Calculated properties

Ga$_{2}$Sr$_{3}$As$_{4}$ in C2/c; HSE06 hybrid DFT; HSE06 hole complexity factor 1.2; smallest principal hole effective mass (HSE06) 0.16 m₀; largest eigenvalue of the HSE06 hole effective mass tensor 0.60 m₀; HSE06 minimum direct VB1–VB2 splitting near the VBM 0.35 eV; assured valence-band Fermi surface complexity factor N$_{v}$*K* from HSE06 1.2; assured hole density-of-states effective mass (HSE06) 0.35 m₀
TiRhLiO$_{4}$ in Imma; HSE06 hybrid DFT; HSE06 hole complexity factor 1.0; smallest principal hole effective mass (HSE06) 1.32 m₀; largest eigenvalue of the HSE06 hole effective mass tensor 3.49 m₀; HSE06 minimum direct VB1–VB2 splitting near the VBM 0.12 eV; assured valence-band Fermi surface complexity factor N$_{v}$*K* from HSE06 1.0; assured hole density-of-states effective mass (HSE06) 1.87 m₀
kesterite Ag2ZnGeS4 in I-4; HSE06 hybrid DFT; HSE06 hole complexity factor 1.4; smallest principal hole effective mass (HSE06) 0.79 m₀; largest eigenvalue of the HSE06 hole effective mass tensor 1.18 m₀; HSE06 minimum direct VB1–VB2 splitting near the VBM 0.16 eV; assured valence-band Fermi surface complexity factor N$_{v}$*K* from HSE06 1.4; assured hole density-of-states effective mass (HSE06) 1.30 m₀